DFT results

Er3In4Li (P4/mmm, No. 123) | r2SCAN+rVV10 | unit-cell volume: 186.6 Å³ | number of atoms in the cell: 8 | volume per atom: 23.32 Å³
F4LiRh (Cmmm, No. 65) | HSE06+D3(BJ) | conventional cell volume (Z = 2): 131.6 Å³
Ba2Se4Ti (P21/m, No. 11) | r2SCAN+rVV10 | unit cell volume (14 atoms): 433.9 Å³
BaMoO6Sn (P-1, No. 2) | r²SCAN | unit cell volume (Z = 8): 1077 Å³ | volume per atom: 14.96 Å³
Ti3WPd2 (Cmmm) | EAM (force field) (remark: doubtful: it relaxed to a cell whose proportions differ from the given one's by over 8%) | conventional cell volume: 202.4 Å³ | number of formula units Z: 2
AsB6N5 (Cm, No. 8) | GGA-PBEsol | cell volume: 169.2 Å³ | number of atoms in the cell: 24
H4HfZr (P4/mmm, No. 123) | PET-OMAD-S (machine-learned potential) | unit cell volume (6 atoms): 52.24 Å³
S8Sn2TiW (C2/m, No. 12) | r²SCAN | unit cell volume (Z = 2): 538.5 Å³